compound  system  method  binding energy (positive if they attract) (Ba_Hf(-2) + Mg_Hf(-2) → Ba_Hf–Mg_Hf(-4)) [eV]
monoclinic HfO2  magnesium incorporated on the hafnium sublattice neighboring barium incorporated on the hafnium sublattice  PBE0  -0.30